Calculated properties

* Hf5S2Se8 (C2/m, monoclinic): rev-vdW-DF2 unit cell volume 730.6 Å³, number of formula units Z 2
* Mn8Co (I4/mmm, tetragonal): MEAM (force field) (remark: not the ground state) unit cell volume 220.5 Å³, number of atoms in the cell 18
* La2CuIn8 (P4/mmm, tetragonal): DFT-r2SCAN unit cell volume (11 atoms) 279.8 Å³
* Eu2Rh4AsP3 (Amm2, orthorhombic): DFT-r2SCAN unit cell volume 330.6 Å³, number of atoms in the cell 20, volume per atom 16.53 Å³
* RbCaI3 (R-3c, rhombohedral): r2SCAN+rVV10 unit cell volume (hexagonal axes) 1308 Å³, number of atoms in the cell 30, volume per atom 43.59 Å³
* TiMo (P21/m): EAM (force field) unit cell volume (4 atoms) 66.60 Å³
* Sn2GeSiO8 (I-4): DFT-PBE unit cell volume 250.6 Å³, number of formula units Z 2
* YScP (I4/mmm, tetragonal): DFT-r2SCAN unit cell volume 252.2 Å³, number of formula units Z 4, volume per atom 21.02 Å³
* Bi2PtTe4 (R-3m, rhombohedral): r2SCAN+D4 unit cell volume (hexagonal axes) 632.5 Å³, number of atoms in the cell 21
* Hg2ZnSSe2 (Cm, monoclinic): MACE-MPA-0 (machine-learned potential) unit cell volume 324.4 Å³, number of atoms in the cell 12
* InFeF6 (P-1, triclinic): DFT-PBEsol unit cell volume 113.8 Å³, number of atoms in the cell 8, volume per atom 14.22 Å³
* Au4Sn (I4/m, tetragonal): SOGGA unit cell volume (Z = 2) 177.7 Å³, volume per atom 17.77 Å³
* YPdSn2 (P4/nmm, tetragonal): PET-OMat-S (machine-learned potential) unit cell volume (Z = 2) 186.8 Å³
* Pb2CdSnS4 (I4/mmm, tetragonal): DFT-r2SCAN unit cell volume 791.0 Å³, number of formula units Z 4
* Ba2CaTi3O9 (Cmmm, orthorhombic): MACE-MPA-0+D3(BJ) (machine-learned potential) unit cell volume 372.5 Å³, number of formula units Z 2
* ScGaCo2 (I4/mmm, tetragonal): PET-OMat-S (machine-learned potential) unit cell volume 106.3 Å³, number of atoms in the cell 8